DFT results

compound; symmetry; functional; remark; net magnetic moment [μB/formula unit]
PuAl2; Fd-3m; PBEsol+SOC; not the ground state; 5.00
HfO2; Pbcn; r2SCAN+U; -; 0.00
AlScN2; P3m1; r2SCAN; -; 0.00
MnNa6O4; P63mc; r2SCAN; -; 0.00
ZnSc6Te2; P-62m; LDA; -; 0.00
Pd2NiCo; P-6m2; TM; another spin order may be lower; 3.26
CeLuNp2O6; R3; r2SCAN; -; 0.00
InTlO2; R32; r2SCAN+rVV10; -; 0.00
Co11Li22O20F4; C2; r2SCAN+U; the magnetic order is undecided; 33.00
Ir13Ta3P2; P4/mmm; r2SCAN; -; 0.00
Ba3Ga2Ge2; Immm; r2SCAN; -; 0.00
CrPdO4; C2/c; r2SCAN+U; -; 0.00